{"compound": "CsCl-type caesium auride", "space_group": "Pm-3m", "system": "(110) slab, thickness t = 6.2 Å", "method": "PBE", "valence band maximum below the vacuum level [eV]": 3.8, "expt.": "CsAu (Pm-3m): surface ionisation energy = 4 eV (photoemission threshold)"}
{"compound": "LiZn3 intermetallic", "space_group": "P6_3/mmc", "system": "(0001) slab, thickness t = 8.7 Å", "method": "PBE", "calculated band gap Eg [eV]": 0.0}